Calculated properties

Within LDA, tetragonal AgInSnS4 (I-4) is found to have a conventional cell volume (Z = 2) of 326.4 Å³. Within PET-OMat-S (machine-learned potential), orthorhombic Ti2NbRu3 (Amm2) is found to have a cell volume of 184.7 Å³ and a number of atoms in the cell of 12. Within r²SCAN, tetragonal SrCaSi (P4_2/mmc) is found to have a unit-cell volume (Z = 2) of 203.8 Å³ and a volume per atom of 33.96 Å³. Within r²SCAN+rVV10, cubic perovskite cesium calcium chloride is found to have a volume of the unit cell of 154.5 Å³ and a number of formula units Z of 1. Within r²SCAN, BaSrCa3O5 (Cm) is found to have a unit-cell volume of 318.7 Å³ and a number of formula units Z of 2. TaAs2 (C2/m) was studied in PET-OMAD-S (machine-learned potential), where its cell volume V (12 atoms) equals 212.5 Å³. trigonal Cd4Zn2S3Se3 (P3m1) was studied in Stillinger-Weber (force field), where its unit cell volume (Z = 1) equals 294.1 Å³. Mg3P2 (P-3m1) was studied in SevenNet-l3i5 (machine-learned potential), where its unit cell volume equals 97.88 Å³, its number of atoms in the cell equals 5 and its volume per atom equals 19.58 Å³. Within r²SCAN, tetragonal Cu3Co2Se4 (P-42m) is found to have a volume of the unit cell (9 atoms) of 170.8 Å³ and a volume per atom of 18.98 Å³. Ag2HgSnSe2Te2 (C2) was studied in optPBE-vdW, where its unit cell volume equals 516.9 Å³ and its number of formula units Z equals 2. Within MACE-MPA-0 (machine-learned potential), tetragonal Ba2Bi2O5 (P4/mmm) is found to have a volume of the conventional unit cell (9 atoms) of 168.4 Å³. Within r²SCAN, rhombohedral Ca4Ag2AuZn (R-3m) is found to have a unit-cell volume (hexagonal axes, Z = 3) of 585.4 Å³ and a volume per atom of 24.39 Å³. weissbergite (TlSbS2) (P-1) was studied in AM05, where its volume of the unit cell (Z = 4) equals 432.6 Å³. rhombohedral Ba2NiTeO6 (R-3m) was studied in PBE+U, where its volume of the conventional unit cell (hexagonal axes, Z = 6) equals 861.6 Å³ and its volume per atom equals 14.36 Å³. Within PBEsol, orthorhombic Nb16CuPt (Cmmm) is found to have a unit cell volume (Z = 2) of 613.8 Å³. Within r²SCAN+rVV10, orthorhombic BeAlPTe (Pmn2_1) is found to have a unit-cell volume of 171.0 Å³, a number of formula units Z of 2 and a volume per atom of 21.37 Å³. trigonal Cu2SSe (P3m1) was studied in BLYP, where its conventional cell volume equals 241.2 Å³, its number of formula units Z equals 3 and its volume per atom equals 20.10 Å³. Sc3TiN4 (Cmmm) was studied in r²SCAN, where its unit cell volume equals 172.6 Å³ and its number of formula units Z equals 2. NiAl3O6 (R3) was studied in r²SCAN+U, where its volume of the conventional unit cell (hexagonal axes, Z = 6) equals 519.6 Å³. Within PBEsol, LaGd2Pb9 (P-3m1) is found to have a cell volume V of 339.5 Å³ and a number of atoms in the cell of 12. Within r²SCAN, chalcopyrite lithium indium telluride is found to have a cell volume of 534.4 Å³ and a number of formula units Z of 4. Within PBEsol, Sn2HfGeN4 (Cm) is found to have a unit-cell volume of 242.7 Å³ and a number of atoms in the cell of 16. Within PET-OMat-S (machine-learned potential), rhombohedral Rb2K2CdP2 (R-3m) is found to have a unit-cell volume (hexagonal axes, Z = 3) of 822.9 Å³. Within HISS, L11 CuNi (remark: doubtful) is found to have a volume of the conventional unit cell (hexagonal axes) of 70.48 Å³ and a number of atoms in the cell of 6.